Simulation summary

With r2SCAN, we obtain for Sc2Sb/Si(001) an interface energy of 0.33 J/m². With PBEsol, we obtain for monoclinic ScInAl2N4 (scandium indium aluminum nitride) (space group C2/m) a mean electron mass of 0.57 m_e. Calculations on Cu vacancy in Cu2MgSiTe3S (space group Cm) with r2SCAN+rVV10 with HSE06 band edges yield a transition level above valence band (0/-1) of 0.06 eV and a transition level below conduction band (0/-1) of 1.66 eV. Calculations on cubic Li4AgCu3F12 (lithium silver copper fluoride) (space group Im-3) with r2SCAN yield an energy of formation of -2.28 eV/atom. Calculations on cubic Nb-Rh-Sn compound Nb6RhSn (space group Pm-3) with r2SCAN yield a bulk modulus of 187 GPa. Calculations on ThAu2Hg (space group Fm-3m) with r2SCAN yield a plasma frequency of 6.15 eV, a rms Fermi velocity of 8.00 ×10⁵ m/s and a resistivity times mean free path of 10.9 ×10⁻¹⁶ Ω m². Calculations on a vacant N site (VN) in monoclinic CaMg3GeN4 (space group Cm) (position 2a, x/a = 0.73, y/b = 0, z/c = 0.33) with HSE06 (remark: further charges may be stable) yield a transition level above valence band (+3/+2) of 0.04 eV, a transition level below conduction band (+3/+2) of 2.28 eV, a transition level above valence band (+2/+1) of 0.24 eV, a transition level below conduction band (+2/+1) of 2.09 eV, a transition level above valence band (+1/0) of 2.30 eV and a transition level below conduction band (+1/0) of 0.02 eV. Calculations on cubic MgZr6N8 (magnesium zirconium nitride) (space group Fm-3m) with PBEsol yield a volume of 12.1 Å³/atom. Calculations on β-MoGe2 (at a temperature of 600 K) with r2SCAN yield a frequency below which heat is carried (50%) of 146 cm-1 and a frequency below which heat is carried (90%) of 206 cm-1. Calculations on cubic YSe(100) on top of trigonal Rb2PtC2(10-10) with r2SCAN+rVV10 (remark: this method failed a lab check: work of separation) yield a work of separation of 0.228 J/m². With r2SCAN+rVV10, we obtain for melt-quenched amorphous Ba0.1Te0.9O1.9 (remark: a learned potential made the glass) a harmonic heat capacity (500 K) of 0.413 J/(g K) and a harmonic heat capacity (600 K) of 0.425 J/(g K). Calculations on the Cl interstitial (Cl_i) in orthorhombic Ti4GaN2 (titanium gallium nitride) (space group Cmcm) with r2SCAN (remark: with one N atom pushed out of its site, with the framework broken) yield a binding energy of one added Cl atom of -2.74 eV. With diffusion Monte Carlo on cohesion (with LDA's fixed nodes, against r2SCAN), we obtain for cubic LiI (lithium iodide) (space group Fm-3m) a correction by diffusion Monte Carlo to the cohesive energy of 0.11 eV per atom. Calculations on Sc2Ta4Zn3C3 (space group C2/c) with r2SCAN yield an electrons per atom (filled shells, C 2p) of 3.3 and a band centre from the Fermi level (filled shells, C 2p) of -4.23 eV. Calculations on monoclinic SbB3O6 (space group C2) (at a temperature of 300 K) with r2SCAN yield an isochoric heat capacity of 2.11 MJ/(m³ K). With r2SCAN, we obtain for Hf2NbZn3 (space group P4/mmm) a states at Fermi level with spin-orbit coupling of 0.30 per eV per atom and a cohesive energy with spin-orbit coupling of 3.94 eV/atom. With r2SCAN+rVV10, we obtain for orthorhombic La3AgO (lanthanum silver oxide) (space group Pnma) an electrons per atom (filled shells, La 5d) of 2.1, a band centre from the Fermi level (filled shells, La 5d) of -1.64 eV, an electrons per atom (filled shells, La 4f) of 0.1, a band centre from the Fermi level (filled shells, La 4f) of -2.34 eV, an electrons per atom (filled shells, Ag 4d) of 9.6 and a band centre from the Fermi level (filled shells, Ag 4d) of -5.19 eV. With r2SCAN, we obtain for orthorhombic Fe-Pt-Cu compound FePt3Cu2 (space group Cmmm) a shear modulus of 77.3 GPa, a Young's modulus of 207 GPa, a Poisson ratio of 0.34, a density of 15.6 g/cm³, a hydrostatic bulk modulus of 215 GPa and a universal anisotropy index of 1.0. With MACE-MPA-0 (machine-learned potential), we obtain for rhombohedral PbGe3 (lead germanide) (space group R-3m) (using the SnGe3 cell parameters) (remark: without LO-TO splitting) a top optical phonon of 271 cm-1. With BLYP, we obtain for LiScNiSi (space group F-43m) (-1.2% biaxial strain in the (001) plane) a volume of 13.6 Å³/atom. With PBEsol, we obtain for monoclinic Cd8Si8Sb15Te (space group C2) a density of 5.34 g/cm³, an energy above competing phases of 124 meV/atom and a states at Fermi level of 0.25 per eV per atom. Calculations on hexagonal PtSn(10-10) on top of trigonal Si3N4(10-10) with r2SCAN+rVV10 (remark: this method failed a lab check: work of separation) yield a work of separation of 1.80 J/m². With PBEsol, we obtain for tetragonal NaBaAgSnS4 (space group I-4) a calculated smallest direct gap of 1.509 eV. Calculations on triclinic SrCaAs2O7 (space group P-1) with r2SCAN yield a calculated least direct gap of 4.53 eV.